We ran DFT (PBEsol) on MgSbSe2Br [#12] and found that its conduction-band effective mass is 0.29 m_e.
When LaAuSn [#216] is calculated with DFT (r2SCAN), the conduction-band effective mass is 0.35 m_e.
We ran hybrid DFT (HSE06) on CaSn2Te3 [#164] (under biaxial strain of -2% in the (0001) plane) and found that its conduction-band effective mass is 0.17 m_e.
When wolframite-type MgWO4 [P2/c] (-0.5% uniaxial strain along [010]) is calculated with hybrid DFT (HSE06), the conduction-band effective mass is 2.30 m_e.
When Sr2TeSe2 [#139] (at a pressure of 1 GPa) is calculated with DFT (r2SCAN), the conduction-band effective mass is 0.31 m_e.
We ran r²SCAN+rVV10 on In3AsTe3 [#8] and found that its conduction-band effective mass is 0.08 m_e.
We ran DFT (r2SCAN) on RbKCdO2 [#107] and found that its conduction-band effective mass is 0.77 m_e.
When Rb2Na3ReO6 [C2/m] is calculated with DFT (r2SCAN), the conduction-band effective mass is 2.00 m_e.
We ran r²SCAN+rVV10 on C14H14N4 [#2] and found that its conduction-band effective mass is 6.00 m_e.
When SrSiO3 [Pna21] is calculated with DFT (r2SCAN), the conduction-band effective mass is 0.52 m_e.
We ran BEEF-vdW on KTcO3 [#11] and found that its conduction-band effective mass is 1.89 m_e.
When SrHBr3 [Pna21] is calculated with r²SCAN+rVV10, the conduction-band effective mass is 0.37 m_e.